CsMn(CN)3 (Fm-3m) by r2SCAN meta-GGA → spectral width of the transparent region above the lowest plasmon frequency 2.59 eV, chroma in the L*a*b* color space 12, L* 32.5, a* -3, b* (yellowness/blueness) -11, minimum plasma energy over polarizations 1.58 eV